DFT results

KPO3 (P21/c) | r2SCAN with HSE06 band edges (remark: only lower bounds) | p-type doping limit above the VBM: 1.23 eV